When orthorhombic Ag₃CoNi₄ (Cmmm) is calculated with EAM (force field), the conventional cell volume (Z = 2) is 219.7 Å³ and the volume per atom is 13.73 Å³.
When tetragonal RhTiZr₂ (P4/mmm) is calculated with LDA, the unit cell volume (Z = 1) is 70.85 Å³ and the volume per atom is 17.71 Å³.
We ran HSEsol on cubic BeTe₄Zn₃ (P4̄3m) and found that its cell volume (8 atoms) is 210.9 Å³.
We ran r2SCAN on orthorhombic CdNa₂Pb (Cmcm) and found that its unit-cell volume (Z = 4) is 462.2 Å³.